Compound, Symmetry, Method, Result
Hf3Rh4Si4 (hafnium rhodium silicide), Immm, r2SCAN, "ħω_p (intraband, unscreened) 3.51 eV; minimum unscreened ħω_p over polarizations 2.48 eV; lowest bulk plasmon energy 19.89 eV; solar absorptivity of the opaque material 48 %; T_vis of a 10 nm film 23 %; width of the hyperbolic frequency range 0.00 eV"
intermetallic Sr2ZnAl3, Cm, r2SCAN, "ħω_p (intraband, unscreened) 3.34 eV; minimum unscreened ħω_p over polarizations 2.90 eV; lowest bulk plasmon energy 11.83 eV; solar absorptivity of the opaque material 44 %; T_vis of a 10 nm film 17 %; width of the hyperbolic frequency range 0.00 eV"
antiperovskite MgCo3C, Pm-3m, r2SCAN, "ħω_p (intraband, unscreened) 2.31 eV; lowest bulk plasmon energy 16.88 eV; localized surface plasmon resonance quality factor −ε_1/ε_2 at 633 nm 0.11; solar absorptivity of the opaque material 44 %; T_vis of a 10 nm film 26 %; average interband contribution to Im(ε) in the 800–2500 nm range 36"
LaFe2Al2B (lanthanum iron aluminum boride), P4/mmm, r2SCAN, "ħω_p (intraband, unscreened) 2.17 eV; lowest bulk plasmon energy 14.74 eV; solar absorptivity of the opaque material 50 %; T_vis of a 10 nm film 31 %; average interband contribution to Im(ε) in the 800–2500 nm range 31"
intermetallic YAu2Sn, Fm-3m, r2SCAN, "ħω_p (intraband, unscreened) 6.72 eV; lowest bulk plasmon energy 12.57 eV; localized surface plasmon resonance quality factor −ε_1/ε_2 at 633 nm 1.2; solar absorptivity of the opaque material 29 %; T_vis of a 10 nm film 30 %; average interband contribution to Im(ε) in the 800–2500 nm range 35"
Ca3Pt9B2As, P-3m1, r2SCAN, "ħω_p (intraband, unscreened) 3.46 eV; minimum unscreened ħω_p over polarizations 3.39 eV; lowest bulk plasmon energy 12.53 eV; localized surface plasmon resonance quality factor −ε_1/ε_2 at 633 nm 0.14; solar absorptivity of the opaque material 41 %; T_vis of a 10 nm film 22 %"
Zr3IrN (zirconium iridium nitride), Cmcm, r2SCAN, "ħω_p (intraband, unscreened) 3.37 eV; minimum unscreened ħω_p over polarizations 2.82 eV; lowest bulk plasmon energy 13.99 eV; localized surface plasmon resonance quality factor −ε_1/ε_2 at 633 nm 0.04; solar absorptivity of the opaque material 45 %; T_vis of a 10 nm film 27 %"
intermetallic NbNiCuIn, F-43m, r2SCAN, "ħω_p (intraband, unscreened) 4.11 eV; lowest bulk plasmon energy 14.13 eV; solar absorptivity of the opaque material 49 %; T_vis of a 10 nm film 21 %; average interband contribution to Im(ε) in the 800–2500 nm range 21"
intermetallic IrCu2, P-3m1, r2SCAN, "ħω_p (intraband, unscreened) 6.74 eV; minimum unscreened ħω_p over polarizations 6.13 eV; lowest bulk plasmon energy 20.20 eV; localized surface plasmon resonance quality factor −ε_1/ε_2 at 633 nm 0.48; solar absorptivity of the opaque material 31 %; T_vis of a 10 nm film 19 %"
ZrCuInGa, Pmmm, r2SCAN, "ħω_p (intraband, unscreened) 4.85 eV; minimum unscreened ħω_p over polarizations 4.05 eV; lowest bulk plasmon energy 14.19 eV; solar absorptivity of the opaque material 46 %; T_vis of a 10 nm film 21 %; width of the hyperbolic frequency range 0.00 eV"
Sc3Ru2Ge3, Cmcm, r2SCAN, "ħω_p (intraband, unscreened) 2.20 eV; minimum unscreened ħω_p over polarizations 1.56 eV; lowest bulk plasmon energy 17.80 eV; solar absorptivity of the opaque material 50 %; T_vis of a 10 nm film 28 %; width of the hyperbolic frequency range 0.00 eV"
Sc5Cu4In, P4/mmm, r2SCAN, "ħω_p (intraband, unscreened) 4.64 eV; minimum unscreened ħω_p over polarizations 4.10 eV; lowest bulk plasmon energy 12.93 eV; localized surface plasmon resonance quality factor −ε_1/ε_2 at 633 nm 0.04; solar absorptivity of the opaque material 45 %; T_vis of a 10 nm film 41 %"
ThMoB4 (thorium molybdenum boride), Cmmm, r2SCAN, "ħω_p (intraband, unscreened) 2.87 eV; minimum unscreened ħω_p over polarizations 2.21 eV; lowest bulk plasmon energy 17.88 eV; solar absorptivity of the opaque material 52 %; T_vis of a 10 nm film 29 %; width of the hyperbolic frequency range 0.00 eV"
Sc4TiAs5 (scandium titanium arsenide), I4/m, r2SCAN, "ħω_p (intraband, unscreened) 3.16 eV; minimum unscreened ħω_p over polarizations 3.09 eV; lowest bulk plasmon energy 17.73 eV; solar absorptivity of the opaque material 56 %; T_vis of a 10 nm film 29 %; width of the hyperbolic frequency range 0.00 eV"
intermetallic Rh2Zn5, R-3m, r2SCAN, "ħω_p (intraband, unscreened) 5.61 eV; minimum unscreened ħω_p over polarizations 4.53 eV; lowest bulk plasmon energy 13.88 eV; localized surface plasmon resonance quality factor −ε_1/ε_2 at 633 nm 0.38; solar absorptivity of the opaque material 41 %; T_vis of a 10 nm film 32 %"
intermetallic Sc2Pd3Cu2, C2/m, r2SCAN, "ħω_p (intraband, unscreened) 3.96 eV; minimum unscreened ħω_p over polarizations 3.55 eV; lowest bulk plasmon energy 9.83 eV; solar absorptivity of the opaque material 45 %; T_vis of a 10 nm film 29 %; width of the hyperbolic frequency range 0.00 eV"